1. ZnS(110) (F-43m) on Cu3VS4(110) (P-43m): r2SCAN+rVV10 with HSE06 band edges valence band discontinuity ΔEv (positive if higher in ZnS) -1.08 eV, conduction band discontinuity ΔEc (positive if higher in ZnS) 0.318 eV